Calculated properties

IrTeBr (space group P6_3mc, hexagonal), compare: mixture; PBE against the same mixture; energy above the competing phase assemblage with the Perdew-Burke-Ernzerhof functional 40 meV/atom
KCN (space group R3m, rhombohedral), compare: mixture; PBE against the same mixture; energy above the competing phase assemblage with the Perdew-Burke-Ernzerhof functional 162 meV/atom